Calculated properties

We ran r²SCAN+rVV10 on CaZn<sub>2</sub>(BO<sub>3</sub>)<sub>2</sub> in P-3 and found that its V<sub>zz</sub>(O) is 6.76 ×10²¹ V/m², its EFG asymmetry parameter η at the O site is 0.73, its O quadrupolar coupling constant C<sub>Q</sub> (absolute value) is 4.18 MHz and its frequency of the uppermost O NQR line is 1.16 MHz.

We ran r²SCAN+rVV10 on Rb<sub>2</sub>KAlP<sub>2</sub> in Ibam and found that its m<sub>h</sub>* along c is 0.69 m0, its effective hole mass parallel to a is 0.98 m0 and its m*<sub>h</sub>,b is 12 m0.

When WMoSe<sub>2</sub>S<sub>2</sub> in P-6m2 is calculated with r²SCAN+rVV10, the E<sub>form</sub> is -0.82 eV per atom.

When AgBi<sub>2</sub>S<sub>3</sub>Cl in P2<sub>1</sub>/m is calculated with DFT (r2SCAN), the phonon free energy at 50 K is 24 meV atom⁻¹, the phonon free energy at 100 K is 17 meV atom⁻¹, the phonon free energy at 200 K is -10 meV atom⁻¹, the phonon free energy at 298 K is -47 meV atom⁻¹, the phonon free energy at 600 K is -207 meV atom⁻¹ and the phonon free energy at 1000 K is -477 meV atom⁻¹.